DFT results

Formula; Symmetry; Case; Theory; Longest distance from Cl to its first shell of neighbours [Å]; Change in volume [%]
C18H16Cl2N4Pd; #2; pressurized to 2 GPa; HSE06+D3; 2.286; -10.97